Simulation summary

- In3SeBr7 (#156): HSE06 calculated electronic band gap of a single layer 3.44 eV
- Tl3Ce3ZrSe8 (#166): r2SCAN+rVV10 electron density-of-states effective mass 0.79 m₀, Nc at room temperature 1.8e+19 per cm³, energy separation to the next conduction band of the same spin 0.28 eV, spin splitting between the conduction band edges 0.08 eV, m*_DOS,h 22 m₀, valence band effective density of states Nv at room temperature 2.6e+21 per cm³